{"compound": "ordered W0.5Mo0.5Se2", "space_group": "P-6m2, No. 187", "method": "r²SCAN+rVV10", "phonon free energy at 50 K [meV atom⁻¹]": 36, "phonon free energy at 100 K [meV atom⁻¹]": 33, "phonon free energy at 200 K [meV atom⁻¹]": 18, "phonon free energy at 298 K [meV atom⁻¹]": -8, "phonon free energy at 600 K [meV atom⁻¹]": -130, "phonon free energy at 1000 K [meV atom⁻¹]": -350}